Simulation summary

We ran r2SCAN on WAlGe [Fdd2] and found that its mean interband ε″ (800–2500 nm) is 5.5.
We ran r2SCAN on MgHf2 [I4/mmm] and found that its mean interband ε″ (800–2500 nm) is 35.
When VMoB4 [Immm] is calculated with r2SCAN, the mean interband ε″ (800–2500 nm) is 57.
When La2MgPd3As4 [P-4m2] is calculated with r2SCAN, the mean interband ε″ (800–2500 nm) is 17.
We ran r2SCAN on Hf2TiIrAu2Al3 [Amm2] and found that its mean interband ε″ (800–2500 nm) is 32.
When TaRuAs [P-6m2] is calculated with r2SCAN, the mean interband ε″ (800–2500 nm) is 35.
When Ni2AuSi4 [R-3m] is calculated with r2SCAN, the mean interband ε″ (800–2500 nm) is 14.
We ran r2SCAN on ScRhAl [Pnma] and found that its mean interband ε″ (800–2500 nm) is 41.
We ran r2SCAN on Mg2Al7 [P-31m] and found that its mean interband ε″ (800–2500 nm) is 67.
When Hf2Pd3 [Cmcm] is calculated with r2SCAN, the mean interband ε″ (800–2500 nm) is 28.
We ran r²SCAN+rVV10 on SrNiSb [P6_3/mmc] and found that its mean interband ε″ (800–2500 nm) is 14.
When Y3Pt2AgIn3 [P-62m] is calculated with r2SCAN, the mean interband ε″ (800–2500 nm) is 25.